First-principles data

compound, symmetry, method, disagreement between the RPA's formation energy and the functional's [eV per atom]
PdCu3Au4, P4/mmm, derived from VASP (r²SCAN) and from the RPA on formation and cohesion (on r²SCAN's orbitals), 0.022